{"compound": "Ni2Ge", "space_group": "P63/mmc, #194", "system": "+1% biaxial strain parallel to (0001)", "method": "LDA", "cell volume per atom [Å³/atom]": 11}
{"compound": "Mg2NiPd9", "space_group": "P4/mmm", "method": "r2SCAN", "average Bader volume of Mg [Å³]": 5.3, "average Bader volume of Ni [Å³]": 11.2, "average Bader volume of Pd [Å³]": 17.3}
{"compound": "Au2HgSiTe4", "space_group": "I-42m, #121", "method": "PBEsol+U", "lowest Γ-point phonon frequency excluding acoustic modes (imaginary reported as negative) [cm⁻¹]": 16.33}
{"compound": "PdPt9In2", "space_group": "P4/mmm, #123", "method": "r2SCAN", "computed electronic band gap [eV]": 0.0}
{"compound": "Ti2ZnN", "space_group": "R-3m, #166", "method": "r2SCAN", "average Bader volume of Ti [Å³]": 10.0, "average Bader volume of Zn [Å³]": 20.4, "average Bader volume of N [Å³]": 11.2}
{"compound": "Cu2O", "space_group": "P21/m, #11", "method": "r2SCAN", "Re εr at 633 nm wavelength": 7.7, "imaginary part of the dielectric constant at a wavelength of 633 nm": 6.7}
{"compound": "Y4PtAl3", "space_group": "Pmm2", "system": "-4.5% biaxial strain in the (010) plane", "method": "LDA", "computed electronic band gap [eV]": 0.0}
{"compound": "CaTiO3", "space_group": "R-3, #148", "method": "HSE06+BSE", "Eb (lowest direct exciton) [eV]": 0.952, "lowest bright exciton energy [eV]": 4.483, "index of refraction at 589 nm (excitons included)": 2.197, "measured": "CaTiO3 (perovskite, optically isometric): refractive index = 2.38 (at 589 nm, stabilised by a few per cent calcium aluminate in solid solution)"}